First-principles data

- ZnSO4·4H2O [P21/c]: r²SCAN+rVV10 ΔE_hull 0.0 meV/atom, cohesive energy (E_coh) 3.84 eV per atom, crystal density 2.55 g/cc
- F-43m CdS(110) with a Fm-3m ZrO2(110) overlayer: r²SCAN+rVV10 ideal work of separation (W_sep) 0.695 J/m2, shortest interatomic distance across the interface 2.23 Å, interface dipole (ID) -1.48 eV
- Ca2MgAg4Zn3 [P-4m2]: DFT-r2SCAN bulk resistivity times mean free path along the axis where the product is largest 13.1 ×10⁻¹⁶ Ω m²
- Rb2LiLaH6 [Fm-3m], (111) facet: DFT-r2SCAN E_vac − E_VBM 3.57 eV
- Rb2CuHgF6 [I4/mmm]: r²SCAN+U formation energy from the elements -2.30 eV per atom
- Ba2TaO5 [Pnma], (100) facet, top layer BaO2, then O, Ta and Ba: DFT-r2SCAN γ_surf 0.66 J/m2
- CsNpTe2 [R-3m]: DFT-HSE06 calculated band-gap energy 1.25 eV
- amorphous HfAl2O5, Zn on Al's site: DFT-HSE06 (remark: this method missed its lab check; a learned potential made the glass) 1σ site-to-site variation in the vertical trap level above E_V, charge state change 0 to -1 0.21 eV
- PbSnSSe [R-3m], -2% isotropic strain within the (0001) plane: DFT-PBEsol (remark: without LO-TO splitting) highest-frequency Γ mode without LO–TO splitting 229 cm⁻¹
- KRa2BiO5 [Immm]: DFT-r2SCAN electron band mass 0.59 m_0
- Cd2RuF8 [C2/m]: DFT-r2SCAN formation energy from the elements -2.22 eV per atom
- PtRhCuAl3 [Pmm2]: DFT-PBEsol lowest zone-center optical phonon frequency (negative if imaginary) 94.31 cm⁻¹, EPC constant λ 0.421, average distance an electron travels between collisions at 300 K 6.789 nm
- Ho5Si3C [P63/mcm]: DFT-r2SCAN wavelength of the reflectance dip 670 nm, R at the reflectance dip 41 %
- Fm-3m Cu(110)/I23 Bi12SiO20(110) stack: r²SCAN+rVV10 with HSE06 band edges (remark: this method failed a lab check: a barrier's change between two metals on one substrate) Schottky barrier height for holes 2.22 eV
- Ca3Pt7Zn2 [C2/m]: HSE12 DOS within ~0.4 eV of E_F 0.349 states/eV per atom
- NaMo6Br13 [P-1]: r²SCAN+U+rVV10 shifted to the HSE06 gap refractive index extrapolated to infinite wavelength 2.46, high-frequency dielectric constant 6.06, index of refraction at 589 nm 2.67, zero-frequency electronic birefringence Δn(0) 0.041, birefringence at 589 nm 0.062, V_d 8.1
- MnGe2Cl6 [C2/m]: r²SCAN+U+rVV10 largest sphere-integrated spin magnetisation 4.43 μ_B
- BaCdBi2 [I4/mmm]: r²SCAN+rVV10 bulk modulus K 36 GPa
- La2TiIr4Ga3 [P-4m2]: DFT-r2SCAN ε_1 at 633 nm 4.9, Im(ε) at 633 nm 18
- Sc2SnP [Cmcm]: DFT-r2SCAN Sc-3d N(E_F) per eV per Sc atom 0.56, Sn-5s N(E_F) per eV per Sn atom 0.006, Sn-5p N(E_F) per eV per Sn atom 0.30, P-3p N(E_F) per eV per P atom 0.035
- BiCuPtS3 [P212121], electrons: r²SCAN + spin-orbit coupling (remark: The undoped crystal's own electrons and holes change the coefficient by 10 μV/K or more up to 10¹⁹ per cm³ at 600 K and up to 10²⁰ at 900 K, and the second set's often at heavier doping and lower temperature too. Those values hang on the gap, and on giving electrons and holes the same relaxation time. r2SCAN usually makes a gap too narrow) Seebeck coefficient at 600 K and a carrier concentration of 1e+18 cm⁻³ -219 μV/K, Seebeck coefficient at 600 K and a carrier concentration of 1e+19 cm⁻³ -386 μV/K, Seebeck coefficient at 600 K and a carrier concentration of 1e+20 cm⁻³ -225 μV/K, Seebeck coefficient at 600 K and a carrier concentration of 1e+21 cm⁻³ -96 μV/K
- PrNi2Sb2 [P4/nmm]: DFT-r2SCAN CIELAB lightness L* 77, CIELAB a* (+ red, − green) -1, CIE 1976 b* coordinate 5, C* 5
- YMg3Pd [P21/m]: DFT-r2SCAN spectral width of the indefinite-permittivity range 0.00 eV, average interband contribution to Im(ε) in the 800–2500 nm range 49
- TiZn6Al [Cmmm]: DFT-r2SCAN minimum Zn–Al interatomic distance 2.53 Å, d_NN(Zn–Zn) 2.64 Å, minimum Ti–Zn interatomic distance 2.72 Å
- BaCaRh2N2 [P-4m2]: DFT-r2SCAN reflectance at 450 nm 44 %, reflectance at 550 nm 37 %, reflectance at 633 nm 52 %, reflectance at 650 nm 53 %
- Zr7Tl2C6 [R-3m]: DFT-r2SCAN calculated band-gap energy 0.00 eV
- CsMo3Br3Cl4 [P-31c]: r²SCAN+U+rVV10 (remark: without LO-TO splitting) highest-frequency Γ mode without LO–TO splitting 369 cm⁻¹
- zinc-blende AlAs: PET-OMAD-S (machine-learned potential) G_VRH 36.54 GPa, isotropic Young's modulus in the Voigt–Reuss–Hill (VRH) scheme 92.86 GPa, elastic constant C11 99.77 GPa, elastic constant C12 51.28 GPa, elastic constant C44 48.12 GPa, ν_H 0.271; vs measured: shear modulus 44 GPa, Young's modulus 116 GPa, C11 119 GPa (zincblende, 298 K), C12 57.5 GPa (zincblende), C44 59 GPa, Poisson's ratio 0.26 (zincblende)
- MgRhSi [P4/nmm]: DFT-r2SCAN EFG V_zz (Mg) -1.50 ×10²¹ V/m², Mg quadrupolar asymmetry parameter η_Q 0.00, unsigned quadrupole coupling constant (QCC) of Mg 7.20 MHz, highest-frequency Mg NQR line 2.16 MHz, EFG V_zz (Rh) 1.13 ×10²¹ V/m², Rh quadrupolar asymmetry parameter η_Q 0.00
- double perovskite Sr2AlTaO6, Nb dopant on a Ta site (NbTa), 1 in every 4 substituted: HISS calculated maximum bandgap in the neighbourhood of the Fermi energy 5.782 eV, calculated energy separation between the highest filled and lowest empty states 5.782 eV
- Y2ScSe3 [Immm]: DFT-r2SCAN avg. Bader charge (Y) 1.69 e, avg. Bader charge (Sc) 1.56 e, avg. Bader charge (Se) -1.65 e
- Sc6PtSe2 [P-62m]: DFT-r2SCAN bulk resistivity times mean free path along the axis where the product is largest 48.8 ×10⁻¹⁶ Ω m², spin polarisation of the current 30 %